DFT results

Within r2SCAN meta-GGA, orthorhombic Sr2AuSi in Amm2 is found to have a resistivity × MFP, worst axis of 77.6 ×10⁻¹⁶ Ω m².

Within r2SCAN meta-GGA, monoclinic Sc5Ni2 in C2/c is found to have a minimum Sc–Ni interatomic distance of 2.51 Å.

orthorhombic CaLaIrCo in Amm2 was studied in PBEsol+DMFT, where its largest lasting magnetic moment of any d shell in the paramagnetic regime equals 0.545 μB, its largest instantaneous d-shell magnetic moment equals 1.499 μB and its quasiparticle mass enhancement factor m*/mb equals 1.643.

Within r2SCAN meta-GGA, rhombohedral Rb3Tl3PbO8 in R-3m is found to have an E(VB) − E(VB−1) of 0.00 eV.

Within PET-MAD-S 1.6+D3(BJ) (machine-learned potential), ZnSbInS4 in Imma is found to have a lowest zone-centre optic mode frequency (negative when imaginary) of 27.62 1/cm, an average κL at room temperature of 2.173 W m⁻¹ K⁻¹ and a lattice thermal conductivity (κxx + κyy + κzz)/3 at room temperature with one isotope per element of 2.178 W m⁻¹ K⁻¹.

Within r2SCAN+rVV10, La3CuSnSe7 in P63 is found to have a rate of change of the band gap with pressure of 0.3 meV/GPa, a calculated ∂Eg/∂(ln V) of -0.02 eV, a calculated logarithmic volume derivative of the minimum direct bandgap of -0.12 eV and a bulk modulus −V(∂P/∂V) of 54.5 GPa.

trigonal YbAl2Si2O8 in P-3c1 was studied in r2SCAN meta-GGA, where its heat of formation equals -3.20 eV per atom.

Within r2SCAN meta-GGA, monoclinic Ca2NiGa2 in C2/m is found to have a plasma frequency of 3.30 eV, a Fermi-surface rms average of vF of 3.95 ×10⁵ m/s, a product of electrical resistivity ρ and carrier mean free path λ of 19.5 ×10⁻¹⁶ Ω m², a lowest plasma frequency ωp of 1.95 eV, a largest intraband plasma frequency of 4.48 eV and a figure of merit ρλ along the optimal transport axis of 11.1 ×10⁻¹⁶ Ω m².